[r²SCAN+rVV10] K3Mg2PuCl9 (C2/m): nearest neighbours (Mg–Cl) = 2.44 Å, nearest neighbours (Pu–Cl) = 2.78 Å, nearest neighbours (K–Cl) = 3.34 Å